Formula, Space group, System, Functional, Remark, Result
Ag2GeF6 (silver hexafluorogermanate), "P21/c, No. 14", -, r2SCAN + SOC, -, valence-band spin-splitting energy 0.00 meV; valence-band spin-splitting constant 0.00 eV Å; conduction-band spin splitting 0.00 meV; spin-splitting coefficient α_CB 0.00 eV Å
GdKS2, "R-3m, No. 166", "(10-11)-oriented surface, terminated by a half-occupied layer of K, with S beneath", r2SCAN+rVV10, -, surface energy per unit area 0.77 J m-2
BiOI on BiOBr, -, -, HSE06 with r2SCAN's spin-orbit shift, -, computed energy gap of BiOBr 3.08 eV; computed energy gap of BiOI 2.01 eV
PbGa2Br8, C2/m, -, r2SCAN+rVV10, -, mean atoms-in-molecules (AIM) charge on Pb 1.22 e; mean atoms-in-molecules (AIM) charge on Ga 1.40 e; mean atoms-in-molecules (AIM) charge on Br -0.50 e
ZnB12O24H10, "P21/c, No. 14", after r2SCAN+rVV10 structural relaxation, CAM-B3LYP, -, computed direct gap E_g^dir 11.05 eV
Mg8PSe7, "Immm, No. 71", close dopant pair, r²SCAN, -, binding energy E_b of the defect pair (negative for attraction) -0.749 eV
Cd3GeO5, P4/nmm, -, r2SCAN shifted to the HSE06 gap, -, computed blueshift of the absorption onset from the bandgap 0.76 eV; direct optical absorption onset E_onset at 10 μm⁻¹ 3.34 eV; direct absorption coefficient at 589 nm 0.034 per μm; ideal solar cell efficiency for a 0.5 μm thick absorber with direct absorption only 7.2 %
Ni4CaO8, "R-3m, No. 166", (01-15)-oriented surface, r2SCAN+U+rVV10, may be polar, surface energy per unit area 1.09 J m-2
Pb2ScLiO6, "R3, No. 146", uniaxial strain ε = +0.8% along [11-20], PBEsol, -, lowest Γ-point phonon frequency excluding acoustic modes (imaginary reported as negative) 118.0 cm⁻¹
L11 AgPt, -, -, r²SCAN, -, volume-normalized absorption cross section of a small nanosphere in water (400–700 nm) 21 μm²/μm³; volume-normalized absorption cross section of a small nanosphere in water (700–1350 nm) 3.8 μm²/μm³
C14H12N2O5, "P-1, No. 2", -, r2SCAN+rVV10, -, 2p-projected electron count per C site in the occupied bands 2.6; occupied C 2p band centre relative to the VBM -4.90 eV; 1s-projected electron count per H site in the occupied bands 0.6; occupied H 1s band centre relative to the VBM -6.09 eV; 2p-projected electron count per O site in the occupied bands 4.6; occupied O 2p band centre relative to the VBM -3.43 eV
RuNiCaB2, "I-4m2, No. 119", -, r²SCAN, -, intrinsic resistivity at 300 K 46.0 uOhm cm
Mo3K2As3, "P-6m2, No. 187", -, r2SCAN+rVV10, -, CIELAB lightness L* 72; CIE 1976 a* coordinate -2; CIE 1976 b* coordinate 0.00; C* (CIELAB color) 2
PuOSe, "P4/nmm, No. 129", -, r²SCAN, -, EFG V_zz (O) -0.45 ×10²¹ V/m²; quadrupole asymmetry parameter for oxygen 0.84; O quadrupolar coupling constant C_Q (absolute value) 0.277 MHz; highest-frequency O NQR line 0.075 MHz; EFG V_zz (Se) -5.19 ×10²¹ V/m²; quadrupole asymmetry parameter for selenium 0.26
WTa3B3, "R3m, No. 160", -, PBEsol, -, density of electronic states g(E) within roughly 0.2 eV on either side of the Fermi level 0.434 states/eV per atom
Bi2Th3N2, "C2/m, No. 12", -, HSE06, -, computed SOC-corrected band gap 0.00 eV
NiSnO3 (nickel stannate), "R-3, No. 148", -, Boltzmann equation in r2SCAN+U, -, "relative contribution of phonon coherences to the lattice thermal conductivity at 300 K (BTE, r2SCAN+U) 1.78 %; average phonon linewidth-to-frequency ratio at 300 K from the Boltzmann transport equation with r2SCAN+U 1.42 %"
Mg3Te2Se, "Cc, No. 9", -, r2SCAN+rVV10 and r2SCAN, -, frequency of the strongest Raman-active phonon 285 cm⁻¹; % of total integrated Raman intensity in the dominant peak 43; absolute Raman efficiency of the dominant peak 65 ×10⁻⁹ per cm per sr; differential Raman cross section per unit volume summed over all lines 150 ×10⁻⁹ per cm per sr; mean ε_∞ 4.79
Ga3Au4La2Ge, "P-4m2, No. 115", -, r²SCAN, -, elastic modulus c11 148 GPa; elastic modulus c12 62.1 GPa; elastic modulus c13 90.3 GPa; elastic modulus c33 132 GPa; elastic modulus c44 39.2 GPa; elastic modulus c66 28.0 GPa
Sr-terminated SrHfO3(010) (orthorhombic perovskite type) with a W(110) overlayer, -, -, r2SCAN+rVV10, this method failed a lab check: a work of adhesion's change between two substrates, "work of separation 1.21 J m-2; min(W_sep, 2γ_metal) 1.21 J m-2; equilibrium contact angle 134 degrees"
FeZnAgF6, "P-31c, No. 163", -, r2SCAN+U, -, average volume per atom 13.8 Å³ per atom
Re2NiRa4O12, "R-3m, No. 166", -, r2SCAN+U, -, formation energy -2.48 eV per atom
MoTa5, "P4/mmm, No. 123", -, r²SCAN, -, elastic modulus c11 325 GPa; elastic modulus c12 152 GPa; elastic modulus c13 166 GPa; elastic modulus c33 300 GPa; elastic modulus c44 55.7 GPa; elastic modulus c66 55.3 GPa
SrCoO2Br, Cmcm, -, r2SCAN+U, -, formation energy -2.00 eV per atom
Rh7Te, Fm-3m, -, r²SCAN, -, ε_2^inter(3 eV) 16; ε_2^inter(5 eV) 7.9
WO(P2O7), P21/c, -, r²SCAN, -, 5d-projected electron count per W site in the occupied bands 3.1; occupied W 5d band centre relative to the VBM -4.63 eV; 3p-projected electron count per P site in the occupied bands 1.1; occupied P 3p band centre relative to the VBM -5.57 eV; 2p-projected electron count per O site in the occupied bands 4.9; occupied O 2p band centre relative to the VBM -3.09 eV
Pt3RuCa2Si4, "P-4m2, No. 115", -, r²SCAN, -, "Drude plasma energy ħΩ_p 4.18 eV; root-mean-square Fermi velocity 5.34 ×10⁵ m/s; ρλ 16.2 ×10⁻¹⁶ Ω m²; ω_p,min 3.15 eV; plasma frequency along the direction where it is highest 4.62 eV; resistivity–mean free path product along the best axis 13.3 ×10⁻¹⁶ Ω m²"
In2RuSc, "Cmcm, No. 63", -, r²SCAN, -, EFG V_zz (Sc) 3.69 ×10²¹ V/m²; quadrupole asymmetry parameter for scandium 0.78; Sc quadrupolar coupling constant C_Q (absolute value) 19.6 MHz; highest-frequency Sc NQR line 3.93 MHz; EFG V_zz (Ru) -8.00 ×10²¹ V/m²; quadrupole asymmetry parameter for ruthenium 0.19
GaIn5P4Sb2, "Pm, No. 6", -, r²SCAN, -, average volume per atom 27.7 Å³ per atom
Cr3C2 (chrome carbide), "Cmcm, No. 63", under biaxial strain of +1% in the (001) plane, r²SCAN, -, "density of electronic states g(E) within roughly 0.2 eV on either side of the Fermi level 0.690 states/eV per atom; strain energy 3.003 meV per atom; average in-plane normal stress (+ tensile, − compressive) 5.584 GPa"
LiRbTeF6, "P312, No. 149", -, PET-MAD-S 1.6 (machine-learned potential), without LO-TO splitting, highest phonon wavenumber at q = 0 (without LO–TO splitting) 524 cm⁻¹
HgBaGe2O6, "C2/c, No. 15", -, r²SCAN, -, computed direct gap E_g^dir 2.04 eV